First-principles data

LDA predicts that tetragonal Pt2RhRu in P4/mmm, #123 has a minimum optical phonon frequency ω_min at the Γ point (imaginary modes negative) of 132.5 cm⁻¹.
PBEsol gives Ac4N2Se3 in C2/m (on the lattice of Ac4N2S3) a minimum optical phonon frequency ω_min at the Γ point (imaginary modes negative) of 54.37 cm⁻¹.
PBEsol predicts that AlB4P3As2 in R3m has a minimum optical phonon frequency ω_min at the Γ point (imaginary modes negative) of 83.52 cm⁻¹.
PBEsol gives monoclinic Al2InN5Sc2 in C2/m, #12 ((001) plane strained biaxially by -1%) a minimum optical phonon frequency ω_min at the Γ point (imaginary modes negative) of 167.1 cm⁻¹, a mean clamped-ion dielectric constant of 7.829 and a long-wavelength refractive index n∞ averaged over polarisation directions of 2.798.
r2SCAN predicts that tetragonal CuK4O2STl in P4/mmm, #123 has a minimum optical phonon frequency ω_min at the Γ point (imaginary modes negative) of -43.61 cm⁻¹.
PBEsol gives tetragonal HfNbSnTi in P4mm, #99 a minimum optical phonon frequency ω_min at the Γ point (imaginary modes negative) of 126.4 cm⁻¹.
PET-OMat-S (machine-learned potential) gives orthorhombic Al4Ir3Pt in Pmmm, #47 a minimum optical phonon frequency ω_min at the Γ point (imaginary modes negative) of 81.74 cm⁻¹.
r2SCAN predicts that tetragonal CaCu2S4Si in I-42m, #121 (keeping the SrCu2SiS4 lattice) has a minimum optical phonon frequency ω_min at the Γ point (imaginary modes negative) of 55.60 cm⁻¹, a mean clamped-ion dielectric constant of 6.354 and a long-wavelength refractive index n∞ averaged over polarisation directions of 2.521.
PET-OMat-S (machine-learned potential) predicts that trigonal AlGa2PSb2 in P3m1, #156 has a minimum optical phonon frequency ω_min at the Γ point (imaginary modes negative) of 41.59 cm⁻¹.
PBEsol predicts that Co6Zn3Si2Ge in Cmmm (+2% biaxial strain in the (001) plane) has a minimum optical phonon frequency ω_min at the Γ point (imaginary modes negative) of 116.8 cm⁻¹.
N12 gives tetragonal SbTe3 in P4/mmm, #123 a minimum optical phonon frequency ω_min at the Γ point (imaginary modes negative) of 10.62 cm⁻¹.
PBEsol gives monoclinic AgF5Fr in C2/m, #12 a minimum optical phonon frequency ω_min at the Γ point (imaginary modes negative) of 37.91 cm⁻¹.
SevenNet-l3i5 (machine-learned potential) gives orthorhombic Nb2PtV3 in Cmmm, #65 a minimum optical phonon frequency ω_min at the Γ point (imaginary modes negative) of 61.99 cm⁻¹.
HISS predicts that CrB-type BV (under uniaxial strain of -1.6% in the [010] direction) has a minimum optical phonon frequency ω_min at the Γ point (imaginary modes negative) of 245.1 cm⁻¹.
r2SCAN predicts that monoclinic S5V2 in C2/c, #15 (keeping the Ta2S5 lattice) has a minimum optical phonon frequency ω_min at the Γ point (imaginary modes negative) of 57.03 cm⁻¹.
PBEsol gives cubic CdO2 ((110) plane strained biaxially by -2.4%) a minimum optical phonon frequency ω_min at the Γ point (imaginary modes negative) of 73.15 cm⁻¹, a mean clamped-ion dielectric constant of 4.546 and a long-wavelength refractive index n∞ averaged over polarisation directions of 2.132.